r2SCAN+rVV10 run on Cu2HgSiTe3Se [Cm], (11-1)-oriented surface, outermost layer a half layer of Hg, subsurface Se and, on the other side, outermost layer a half layer of Hg, subsurface Te finished: mean surface energy = 0.48 J/m², mean tensile surface stress averaged over directions = -0.2 N/m
r²SCAN run on SrYSi4N7 [P6_3mc], (0001)-oriented surface, outermost layer Si, subsurface SrN3 and, on the other side, outermost layer Y, subsurface N finished: mean surface energy = 1.83 J/m², mean tensile surface stress averaged over directions = 1.2 N/m
r²SCAN run on gamma''-NbNi3 [I4/mmm], (001)-oriented surface, outermost layer 2 Ni, subsurface NbNi and, on the other side, outermost layer NbNi, subsurface 2 Ni finished: mean surface energy = 2.61 J/m², mean tensile surface stress averaged over directions = 2.7 N/m
r²SCAN run on TlMo6O17 [P-3m1], (10-11)-oriented surface, outermost layer TlO2, subsurface Mo and, on the other side, outermost layer Mo, subsurface O finished: mean surface energy = 0.87 J/m², mean tensile surface stress averaged over directions = 0.3 N/m
r²SCAN run on Cu2MnGaS4 [I-42m], (110) surface, ending in MnGaS2 over Cu2S2 and, on the other side, ending in Cu2S2 over MnGaS2 finished: mean surface energy = 0.58 J/m², mean tensile surface stress averaged over directions = 0.2 N/m
r²SCAN run on ZrTi3Sb4 [R3], (11-20) surface, ending in Sb over TiSb and, on the other side, ending in Sb over ZrSb finished: mean surface energy = 1.07 J/m², mean tensile surface stress averaged over directions = 2.2 N/m
r2SCAN+rVV10 run on Ba2MnPd3Sb4 [P-4m2], (001) surface, ending in half a plane of Ba over Sb and, on the other side, ending in half a plane of Ba over Pd finished: mean surface energy = 1.06 J/m², mean tensile surface stress averaged over directions = -0.2 N/m
r²SCAN run on Ca3Ni7B2 [R-3m], (10-11) surface, ending in Ca over Ni, Ca and B and, on the other side, ending in Ni over Ca and B finished: mean surface energy = 1.55 J/m², mean tensile surface stress averaged over directions = 2.2 N/m
r²SCAN run on Zr3AlC [Cmcm], (010)-oriented surface, outermost layer 2 Al, subsurface 2 Zr and, on the other side, outermost layer 2 Zr, subsurface Zr finished: mean surface energy = 1.96 J/m², mean tensile surface stress averaged over directions = 1.5 N/m
r²SCAN run on Sc2FeZnC [P4/mmm], (001)-oriented surface, outermost layer Sc2C, subsurface FeZn and, on the other side, outermost layer FeZn, subsurface Sc2C finished: mean surface energy = 1.94 J/m², mean tensile surface stress averaged over directions = 1.5 N/m
r²SCAN run on LaIr2B2C [I4/mmm], (110) surface, ending in 2 Ir over LaB2C and, on the other side, ending in LaB2C over 2 Ir finished: mean surface energy = 1.71 J/m², mean tensile surface stress averaged over directions = 1.3 N/m
r²SCAN run on GdPdZn [P-62m], (0001)-oriented surface, outermost layer Gd3Pd, subsurface Pd2Zn3 and, on the other side, outermost layer Pd2Zn3, subsurface Gd3Pd finished: mean surface energy = 1.27 J/m², mean tensile surface stress averaged over directions = 0.8 N/m